Simulation summary

Ni5Zn2B2 [Cmce] was studied in r2SCAN meta-GGA, where its unscreened plasma energy of the conduction electrons equals 3.26 eV, its lowest plasmon excitation energy equals 14.32 eV, its −ε1/ε2 at 633 nm equals 0.19, its fraction of incident sunlight absorbed by an opaque specimen equals 40 %, its visible transmittance T_vis at a film thickness of 10 nm equals 25 % and its energy width ΔE of the hyperbolic window equals 0.00 eV. Tm6La2CP6 [No. 225] was studied in r2SCAN meta-GGA (remark: 4f moments left out), where its total magnetic moment per atom equals 0.07 μ_B/atom. Within r2SCAN meta-GGA, Y4P3Te [No. 194] is found to have an atomic volume of 24.4 Å3/atom. Within r2SCAN+U, monoclinic sodium hexafluoroferrate is found to have a dNN(Fe–F) of 1.93 Å and a dNN(Na–F) of 2.21 Å. ScMg12 [I4/mmm] was studied in r2SCAN meta-GGA, where its ħω_p equals 4.46 eV, its square root of the mean-square Fermi velocity equals 6.66 ×10⁵ m/s, its ρλ equals 17.7 ×10⁻¹⁶ Ω m², its ωp,min equals 4.11 eV, its ħω_p (max) equals 5.08 eV and its product of bulk resistivity and mean free path (ρ0λ) along the optimal axis equals 14.0 ×10⁻¹⁶ Ω m². a NbPt2 contact to F-terminated diamond(110) was studied in r2SCAN with HSE06 band edges (remark: this method failed its lab check), where its barrier height ΦBn equals 0.27 eV and its barrier height ΦBp equals 5.02 eV. Within r2SCAN+rVV10, U2LiK3Se6 [No. 12] is found to have a magnitude of the spin contribution to the uranium magnetic moment in the presence of SOC of 1.89 μ_B and a total spin magnetic moment with spin-orbit coupling of 3.77 μB per formula unit. ordered MnAl1.5Ga1.5 [No. 21] was studied in DFT (PBEsol), where its lattice constant a equals 5.273 Å, its unit-cell parameter b equals 7.912 Å, its cell length c equals 5.269 Å, its mass per unit volume equals 6.043 g/cc, its mean nearest-neighbour distance equals 2.627 Å and its shortest Mn–neighbor distance in the first coordination shell equals 2.619 Å. AuRb2I5 [No. 107] was studied in r2SCAN+rVV10 shifted to the HSE06 gap, where its direct-transition absorption onset at α = 10 × 10⁴ cm⁻¹ equals 1.10 eV and its maximum theoretical PV efficiency for a 0.5-micrometer-thick absorber (direct absorption only) equals 26.0 %. Within r2SCAN meta-GGA, TiNaKF6 [No. 149] is found to have an enthalpy of formation of -3.48 eV per atom. Within r2SCAN meta-GGA, Ta5Ba2O9 [No. 123] is found to have an orbital-resolved DOS at EF for Ba 5d (eV⁻¹ per Ba atom) of 0.024, an orbital-resolved DOS at EF for Ta 5d (eV⁻¹ per Ta atom) of 0.34 and an orbital-resolved DOS at EF for O 2p (eV⁻¹ per O atom) of 0.025. Within r2SCAN meta-GGA, V_Zn⁰ in ordered Mg0.2Zn0.8 [No. 12] (30-site supercell, μ_Zn at the Zn-rich limit) (remark: doubtful) is found to have a defect formation enthalpy ΔHf of 0.39 eV. Within r2SCAN meta-GGA, Zr4Sr4O11 [No. 6] is found to have a me* of 1.10 m0. Within MS0, a (11-20)-oriented AuAgCa2As2 surface [No. 187] (4.4 Å thick) is found to have a surface ionisation energy of 4.02 eV. PtTe [No. 160] was studied in HSE06 hybrid DFT, where its calculated Eg equals 0.00 eV. Measurements on PtTe (orthorhombic) find a band gap of 0 eV (a metal, no gap). CrAs [Pnma] was studied in r2SCAN+D4 (remark: in its own antiferromagnetic order), where its total magnetic moment per atom equals 0.00 μ_B/atom. In experiments on CrAs (zincblende, F-43m), the saturation moment per atom is 1.5 μB (film, 300 K, epitaxial on GaAs(001), field in plane, SQUID magnetometry). Within MS-PBEl, GaLiSTe [No. 24] is found to have a calculated Eg of 2.44 eV. C6H14N4O4S [C2/c] was studied in r2SCAN+rVV10, where its me* equals 2.70 m0. Y2LaNa3Se6 [No. 12] was studied in r2SCAN+rVV10 shifted to the HSE06 gap, where its refractive index along c* at a wavelength of 589 nm equals 2.39, its index of refraction along b at a wavelength of 589 nm equals 2.55 and its refractive index na at 589 nm equals 2.55. a (100)-oriented In5Ti2Zr surface [No. 139] (10.6 Å thick) was studied in HSE06 hybrid DFT, where its DOS within ~0.2 eV of EF equals 0.558 states/eV per atom. Within HSE06 hybrid DFT, VNbSe4 [No. 187] is found to have a calculated Eg (one spin channel) of 0.51 eV. Within HSE06, on the structure from r2SCAN, of the electrons alone, at long wavelengths, cubic gadolinium oxide is found to have a HSE06-calculated refractive-index anisotropy Δn of 0.000 and a refractive index from the HSE06 hybrid functional of 1.934. Experiment gives it a refractive index of 1.96. Within r2SCAN meta-GGA, a (01-12)-oriented SnAlPd4Mn2 surface [No. 166] is found to have an E_surf of 1.44 J m⁻². Within WC, Ga2Mn2Si [No. 164] (remark: doubtful: it includes the strain energy of another functional's geometry) is found to have an enthalpy of formation of -0.19 eV per atom.